Computed values

- magnesium titanium nitride MgTiN2 (space group Fd-3m): r2SCAN cell volume V 624.6 Å³, number of atoms in the cell 64
- In3Ga3AsP5 (space group Pm): r2SCAN cell volume V 588.0 Å³, number of formula units Z 2
- InGeTe (space group R-3m): HSEsol cell volume V (hexagonal axes) 553.1 Å³, number of atoms in the cell 18
- CsCrCl3 (space group Pm-3m): r2SCAN cell volume V 128.2 Å³, number of atoms in the cell 5, volume per atom 25.63 Å³
- gold cadmium aluminum selenide AuCd2AlSe4 (space group I-42m): r2SCAN cell volume V 423.3 Å³, number of formula units Z 2, volume per atom 26.46 Å³
- double perovskite NaBa2ReO6: WC cell volume V (Z = 4) 563.6 Å³
- AgCuCl2 (space group P3m1): GFN1-xTB (tight binding) cell volume V (Z = 1) 94.78 Å³
- cobalt arsenide CoAs (space group Pnma): HSE06 cell volume V 102.3 Å³, number of atoms in the cell 8
- La2BeB7 (space group Pnma): r2SCAN+rVV10 cell volume V 475.2 Å³, number of atoms in the cell 40, volume per atom 11.88 Å³
- ordered HgS0.5Te0.5 (space group R3m): Stillinger-Weber (force field) cell volume V (hexagonal axes, 12 atoms) 348.2 Å³
- tin zinc selenide Sn4ZnSe5 (space group I4/mmm): PBEsol cell volume V 503.2 Å³, number of atoms in the cell 20, volume per atom 25.16 Å³
- Ta-Cu compound TaCu (space group P63/mmc): PET-OMat-S (machine-learned potential) cell volume V 65.62 Å³, number of formula units Z 2
- Mg3S2Se (space group I-4m2): PBEsol cell volume V (12 atoms) 284.3 Å³
- cesium promethium cadmium telluride CsPmCdTe3 (space group Cmcm): r2SCAN+rVV10 cell volume V (24 atoms) 911.8 Å³
- tungsten molybdenum silicide W3MoSi8 (space group C2/m): PBE cell volume V 327.3 Å³, number of formula units Z 2
- hafnium nitride Hf3N4 (space group Fd-3m): r2SCAN cell volume V 739.2 Å³, number of atoms in the cell 56
- Cd3Mg4S6Se (space group R3m): PET-MAD-S 1.6 (machine-learned potential) cell volume V (hexagonal axes) 1021 Å³, number of formula units Z 3
- LaCuOS (space group P4/nmm): r2SCAN cell volume V 134.9 Å³, number of formula units Z 2, volume per atom 16.86 Å³
- rubidium lanthanum bromide RbLa2Br6 (space group C2/m): r2SCAN+rVV10 cell volume V (18 atoms) 594.0 Å³
- PbGaO(BO3) (space group Pnma): r2SCANh cell volume V (28 atoms) 342.2 Å³, volume per atom 12.22 Å³
- Cu4Ge2HI4Br (space group P-3m1): HSE06+D3 cell volume V (24 atoms) 590.2 Å³
- Zr3WO8 (space group P1): PBEsol cell volume V 135.6 Å³, number of atoms in the cell 12
- Zn3SeS2 (space group Cc): r2SCAN+rVV10 cell volume V 487.7 Å³, number of atoms in the cell 24, volume per atom 20.32 Å³
- lead hafnium niobium oxide Pb2HfNbO6 (space group Fm-3m): r2SCAN cell volume V 547.1 Å³, number of formula units Z 4, volume per atom 13.68 Å³
- platinum vanadium telluride PtVTe4 (space group C2/m): r2SCAN+rVV10 cell volume V 322.8 Å³, number of formula units Z 2
- Ba4Pd2Ag (space group Cm): r2SCAN cell volume V 1046 Å³, number of formula units Z 4
- calcium cobalt arsenide CaCoAs (space group Pnma): r2SCAN cell volume V 231.4 Å³, number of atoms in the cell 12
- Ba3SnSe4Cl2 (space group Cmc21): r2SCAN cell volume V 1420 Å³, number of atoms in the cell 40
- Pb3CuO3Br2 (space group C2/m): r2SCAN cell volume V 850.0 Å³, number of atoms in the cell 36
- Fe-Co-Pd compound Fe2CoPd2 (space group I4mm): PET-OMat-S (machine-learned potential) cell volume V 133.1 Å³, number of formula units Z 2
- lead cadmium fluoride PbCdF4 (space group P4/mmm): r2SCAN cell volume V (Z = 1) 90.00 Å³
- 2H-NbSe2: r2SCAN+D4 cell volume V (Z = 2) 135.8 Å³